Computed values

Q: What does r2SCAN+rVV10 with HSE06 band edges give for V2O5 (001) (P21/m) on Mg2SiO4 (101) (Pnma)?
A: The Ev(V2O5) - Ev(Mg2SiO4) is -1.63 eV and the Ec(V2O5) - Ec(Mg2SiO4) is -5.57 eV.

Q: What does r2SCAN with spin–orbit coupling give for free carriers (electrons) in Ta6Ca4O19 in I23, no. 197?
A: The (S²σ/τ)_max at T = 300 K is 3.3 ×10¹⁰ W/(m K² s), the (S²σ/τ)_max at T = 600 K is 8.9 ×10¹⁰ W/(m K² s) and the (S²σ/τ)_max at T = 900 K is 15 ×10¹⁰ W/(m K² s).